{"compound": "monoclinic Cs2Cu2PuO6", "space_group": "C2/m", "method": "r2SCAN+U", "states at the Fermi level [per eV per atom]": 0.045}
{"compound": "tetragonal La2Ag3InAl4", "space_group": "P-4m2", "method": "r2SCAN meta-GGA", "states at the Fermi level [per eV per atom]": 0.38}
{"compound": "tetragonal BaMgPdGe2", "space_group": "I-4m2", "method": "r2SCAN meta-GGA", "states at the Fermi level [per eV per atom]": 0.38}
{"compound": "orthorhombic TaWB2", "space_group": "Pmc21", "method": "r2SCAN meta-GGA", "states at the Fermi level [per eV per atom]": 0.36}
{"compound": "YAg4Si2", "space_group": "Cmmm", "method": "r2SCAN meta-GGA", "states at the Fermi level [per eV per atom]": 0.29}
{"compound": "Ba7AgBi2O2", "space_group": "I4/mmm", "method": "r2SCAN+rVV10", "states at the Fermi level [per eV per atom]": 0.16}
{"compound": "tetragonal Ba8AgAu5", "space_group": "I-4", "method": "r2SCAN meta-GGA", "states at the Fermi level [per eV per atom]": 0.96}
{"compound": "YPd2Cu2Ag", "space_group": "Imm2", "method": "r2SCAN meta-GGA", "states at the Fermi level [per eV per atom]": 0.26}
{"compound": "B2 TiNi", "space_group": "Pm-3m", "method": "r2SCAN meta-GGA", "states at the Fermi level [per eV per atom]": 1.23}
{"compound": "tetragonal VNi12Sn3", "space_group": "P4/mmm", "method": "r2SCAN meta-GGA", "states at the Fermi level [per eV per atom]": 0.27}
{"compound": "rhombohedral Tb2PtAl6Si4", "space_group": "R-3m", "method": "r2SCAN meta-GGA", "states at the Fermi level [per eV per atom]": 0.21}
{"compound": "rhombohedral Ba2PdPt3", "space_group": "R-3m", "method": "r2SCAN meta-GGA", "states at the Fermi level [per eV per atom]": 0.30}
{"compound": "rhombohedral CaNiTi(PO4)3", "space_group": "R3c", "method": "r2SCAN+U", "states at the Fermi level [per eV per atom]": 0.077}
{"compound": "rhombohedral Ti2RhN", "space_group": "R-3m", "method": "r2SCAN meta-GGA", "states at the Fermi level [per eV per atom]": 0.86}
{"compound": "orthorhombic MgTi5Pd6", "space_group": "Immm", "method": "r2SCAN meta-GGA", "states at the Fermi level [per eV per atom]": 0.77}
{"compound": "tetragonal Fe2Rh3", "space_group": "I4/mmm", "method": "r2SCAN meta-GGA", "states at the Fermi level [per eV per atom]": 0.27}
{"compound": "La3SiN", "space_group": "P4/mbm", "method": "r2SCAN+rVV10", "states at the Fermi level [per eV per atom]": 0.64}